Calculated properties

r2SCAN with HSE06 band edges run on TaLiO₂ in P6₃/mmc, tantalum-site vacancy finished: triple acceptor level (−2/−3) above E_v = 2.05 eV, triple acceptor level (−2/−3) below E_c = 0.64 eV
r2SCAN with HSE06 band edges run on SrLi₄P₂ in R3̄m, strontium antisite on the lithium site, 6c position, (x, y, z) = (0, 0, 0.43) finished: donor level (+1/0) above E_v = 1.62 eV, donor ionization energy (+1/0) = 0.03 eV
HSE06 run on ZnBeGe₂As₄ in I4̄2m, hydrogen at an interstitial site finished: donor level (+1/0) above E_v = 0.45 eV, donor ionization energy (+1/0) = 0.01 eV
r2SCAN+rVV10 with HSE06 band edges run on CdI2-type HfS₂, hafnium-site vacancy finished: transition level (+2/0) above E_v = 0.24 eV, transition level (+2/0) below E_c = 1.62 eV, transition level (0/−2) above E_v = 1.10 eV, transition level (0/−2) below E_c = 0.76 eV, transition level (−2/−4) above E_v = 1.58 eV, transition level (−2/−4) below E_c = 0.27 eV
DD-RSH-CAM run on BaAl(BO3)F2 in P-62c, V on Al's site finished: double acceptor level (−1/−2) above E_v = 10.57 eV
HSE06 run on Sr2In2O5 in C2/m, interstitial O (remark: further charges may be stable) finished: donor level (+1/0) above E_v = 0.40 eV, donor ionization energy (+1/0) = 2.63 eV, transition level (0/−2) above E_v = 2.28 eV, transition level (0/−2) below E_c = 0.75 eV
PBE0 run on HfZrO4 in Pc, Ta on Hf's site next to Y on Zr's site, an ordered alloy (remark: some electrons of Ta_Hf–Y_Zr(-3) may be the host's own) finished: transition level (−1/−3) above E_v = 5.64 eV
r2SCAN with HSE06 band edges run on Zn₂MgSe₃ in Cc, substitutional lithium on the zinc site, Wyckoff position 4a (0.0, 0.25, 0.5) (remark: further charges may be stable) finished: acceptor ionization energy (0/−1) = 0.43 eV, acceptor level (0/−1) below E_c = 2.35 eV